Calculated properties

## Fe3Ga2Si3 [P-1]
r2SCAN results
me* (16° from [100]): 3.4 mₑ
effective electron mass at 12° to the c direction: 5.2 mₑ
conduction-band effective mass 17° off the ac-plane normal: 11 mₑ

## LiY2OsO6 [P21/c]
r2SCAN shifted to the HSE06 gap results
calculated E_onset − Eg: 0.22 eV
absorption threshold for vertical transitions at α = 10 μm⁻¹: 2.92 eV
direct absorption coefficient at 589 nm: 0.00 per μm
ideal solar cell efficiency for a 0.5 μm thick absorber with direct absorption only: 8.3 %

## Na2USe4 [Cmmm]
r2SCAN+rVV10 results
hull distance: 132 meV/atom
E_coh: 3.91 eV atom⁻¹
ρ_calc: 4.92 g cm⁻³
DFT+SOC formation energy: -1.211 eV atom⁻¹

## K4PbGe3 [P-4b2]
r2SCAN results
bulk elastic modulus: 16 GPa

## BaNbO3 [P63/mmc], free holes
r2SCAN+SOC results
remark: The undoped crystal's own electrons and holes change the coefficient by 10 μV/K or more up to 10¹⁹ per cm³ at 300 K, up to 10²⁰ at 600 K and up to 10²⁰ at 900 K, and the second set's often at heavier doping and lower temperature too. Those values hang on the gap, and on giving electrons and holes the same relaxation time. r2SCAN usually makes a gap too narrow. HSE06 gives these bands a gap of 0.84 eV
peak τ-scaled power factor σS²/τ at 300 K: 10 ×10¹⁰ W/(m K² s)
peak τ-scaled power factor σS²/τ at 600 K: 24 ×10¹⁰ W/(m K² s)
peak τ-scaled power factor σS²/τ at 900 K: 31 ×10¹⁰ W/(m K² s)

## La2CuPdO6 [P21/c]
r2SCAN+U results
mean combined spin moment of each Cu atom and the polarization it induces: 1 μB

## CaCuSb [P63/mmc], free carriers (electrons)
HSE06+SOC results
peak τ-scaled power factor σS²/τ at 300 K: 40 ×10¹⁰ W/(m K² s)
peak τ-scaled power factor σS²/τ at 600 K: 100 ×10¹⁰ W/(m K² s)
peak τ-scaled power factor σS²/τ at 900 K: 150 ×10¹⁰ W/(m K² s)

## TiNiRhGa [I-4m2]
r2SCAN results
interband contribution to ε2 at 3 eV: 21
interband contribution to ε2 at 5 eV: 10

## Y2NbRu3 [Cmmm]
r2SCAN results
average volume of yttrium atoms by Bader partitioning: 13.9 Å^3
average volume of niobium atoms by Bader partitioning: 14.1 Å^3
average volume of ruthenium atoms by Bader partitioning: 22.5 Å^3

## AlSiTe3 [P-31m]
HSE06 with spin-orbit coupling where it matters, averaged at 300 K, over all directions results
HSE06 mean hole effective mass mh*: 0.37 mₑ

## β-potassium ditelluride, free carriers (electrons)
r2SCAN+SOC results
remark: The undoped crystal's own electrons and holes change the coefficient by 10 μV/K or more up to 10¹⁸ per cm³ at 900 K, and the second set's often at heavier doping and lower temperature too. Those values hang on the gap, and on giving electrons and holes the same relaxation time. r2SCAN usually makes a gap too narrow. HSE06 gives these bands a gap of 1.19 eV
thermopower S with 1e+18 carriers/cm³ at 900 K: -384 uV/K
thermopower S with 1e+19 carriers/cm³ at 900 K: -350 uV/K
thermopower S with 1e+20 carriers/cm³ at 900 K: -172 uV/K

## ordered Al0.5Ga0.5Te [P4/nmm], under biaxial strain of -1.5% in the (001) plane
r2SCAN+D3(BJ) results
calculated E_gap: 0.0 eV

## Mn9Te8 [P1]
r2SCAN+rVV10 results
electron band mass: 1.20 mₑ

## RbBeInF6 [P21/m]
r2SCAN results
mean Bader charge on rubidium atoms: 0.92 e
mean Bader charge on beryllium atoms: 1.78 e
mean Bader charge on indium atoms: 2.26 e
mean Bader charge on fluorine atoms: -0.83 e

## FrVI3 [P63/mmc]
r2SCAN+U+rVV10 results
electron band mass: 3.40 mₑ

## Mg8Mn [I4/mmm]
r2SCAN results
μ_Mn: 4.29 μB

## Cs2LiYbAt6 [Fm-3m]
r2SCAN+rVV10 results
remark: One compound that might be among its lowest competing phases, Yb6At13 (structure by analogy, space group P-1, with 38 atoms in its primitive cell), went uncalculated, so the energy above the hull may be too low
hull distance: 17 meV/atom

## Na3CeF8 [Pm-3m]
r2SCAN results
Ce 5d contribution to N(EF) in states per eV per Ce atom: 0.005
Ce 4f contribution to N(EF) in states per eV per Ce atom: 0.013
F 2p contribution to N(EF) in states per eV per F atom: 0.94

## WTi3SSe7 [P3m1], lattice fixed to that of WMo3SSe7
rVV10 results
lowest zone-centre optic mode frequency (negative when imaginary): 12.63 cm-1

## YMgSi (10-14) surface [P63/mmc]
r2SCAN results
E_vac − EF: 3.7 eV

## sodium yttrium orthosilicate (NaYSiO4) [Pnma]
HSE06 results
electronic part of the relative permittivity (εel): 2.78
refractive index n: 1.67
birefringence Δn: 0.040
R (below Eg): 0.062
electronic polarisability: 8.14 Å³ per formula unit
expt.: NaYSiO4 (hexagonal): refractive index 1.832 (at 589 nm, in the basal plane)

## Cs2Sn3Br8 [C2/m], Mössbauer hyperfine parameters of 119Sn
r2SCAN+rVV10 results
average isomer shift relative to CaSnO3 or SnO2: 4.08 mm/s

## FrMnBr3 [P63/mmc], neutral Br vacancy, 30-atom cell, from the pure elements
PBEsol results
remark: not the ground state
formation energy E_f: 2.6 eV

## glassy Fe74Si14Zr12
r2SCAN results
remark: a learned potential made the glass
harmonic cV at 100 K: 0.233 J g⁻¹ K⁻¹
harmonic cV at 150 K: 0.319 J g⁻¹ K⁻¹
harmonic cV at 200 K: 0.364 J g⁻¹ K⁻¹
harmonic cV at 250 K: 0.390 J g⁻¹ K⁻¹
harmonic cV at 300 K: 0.405 J g⁻¹ K⁻¹
harmonic cV at 400 K: 0.421 J g⁻¹ K⁻¹